First-principles data

GaNb3C2 (space group No. 194) by r2SCAN → electrons per atom (filled shells, Nb 4d) 4.0, band centre from the Fermi level (filled shells, Nb 4d) -3.64 eV, electrons per atom (filled shells, Ga 4s) 1.1, band centre from the Fermi level (filled shells, Ga 4s) -6.50 eV, electrons per atom (filled shells, Ga 4p) 2.1, band centre from the Fermi level (filled shells, Ga 4p) -3.07 eV
Ba3Ag3In (space group Cmcm) by r2SCAN → elastic constant (C44) 12.6 GPa, elastic constant (C55) 12.5 GPa, elastic constant (C66) 12.2 GPa
γ-CuTi-type AgZr by r2SCAN → field gradient Vzz (Zr) 5.08 ×10²¹ V/m², field gradient's asymmetry (Zr) 0.00, quadrupole coupling size (Zr) 21.6 MHz, highest NQR line (Zr) 6.49 MHz, field gradient Vzz (Ag) -4.11 ×10²¹ V/m², field gradient's asymmetry (Ag) 0.00
C6H4N4S (space group No. 60) by r2SCAN+rVV10 → energy above hull 251 meV/atom, cohesive energy 5.10 eV/atom, density 1.67 g/cm³
Mg4TiN4 (space group P-1), interstitial N by r2SCAN with HSE06 band edges (remark: further charges may be stable) → unpaired electrons (charge +3) 0.00, unpaired electrons (charge +2) 1, unpaired electrons (charge 0) 1, unpaired electrons (charge -1) 0.00, unpaired electrons (charge -3) 0.00
Mo5CrGa2 (space group P-4m2) by r2SCAN → field gradient Vzz (Cr) 1.88 ×10²¹ V/m², field gradient's asymmetry (Cr) 0.00, quadrupole coupling size (Cr) 6.83 MHz, highest NQR line (Cr) 3.42 MHz, field gradient Vzz (Ga) 1.40 ×10²¹ V/m², field gradient's asymmetry (Ga) 0.34
In7Cu4Y3 (space group No. 12) by r2SCAN → plasma frequency 3.42 eV, rms Fermi velocity 5.59 ×10⁵ m/s, resistivity times mean free path 25.4 ×10⁻¹⁶ Ω m², lowest plasma frequency 2.97 eV, highest plasma frequency 4.00 eV, resistivity times mean free path along best axis 19.2 ×10⁻¹⁶ Ω m²
Ba2CuAu3As4 (space group P-4m2) by r2SCAN → quadrupole coupling size (Cu) 4.42 MHz, highest NQR line (Cu) 2.21 MHz
Ni4LaSi (space group No. 65) by r2SCAN → field gradient Vzz (La) -9.10 ×10²¹ V/m², field gradient's asymmetry (La) 0.95, quadrupole coupling size (La) 45.3 MHz, highest NQR line (La) 8.78 MHz, field gradient Vzz (Si) 1.68 ×10²¹ V/m², field gradient's asymmetry (Si) 0.42
PtIr3 (space group No. 166) by r2SCAN → mean interband ε2 from 800 to 2500 nm 93
Ca2ZnNAs (space group P21/m) by PET-OMAD-S+D3(BJ) (machine-learned potential) (remark: without LO-TO splitting) → highest zone-center phonon 642 cm⁻¹
hexagonal TaSi2 (10-11) deposited on tetragonal Ti4O5 (100) by r2SCAN+rVV10 → work of separation 2.53 J/m², shortest distance across 1.85 Å, contact potential 1.78 eV
Cu3GaGe (space group Pmmn) by r2SCAN → formation energy 0.01 eV per atom
amorphous InGaZnO4, Ru on In's site by HSE06 (remark: this method missed its lab check; a learned potential made the glass; only 2 of 6 sites gave a value) → standard deviation over sites of the vertical level above valence band (charge +2 to +3) 0.14 eV
ZnLiRbTe2 (space group No. 119) by HSE06 → theoretical band gap 2.50 eV
SnAgYS4 (space group No. 74) by r2SCAN → shear modulus 21.4 GPa, Young's modulus 57.7 GPa, Poisson ratio 0.35, density 4.40 g/cm³, hydrostatic bulk modulus 63.0 GPa, universal anisotropy index 0.91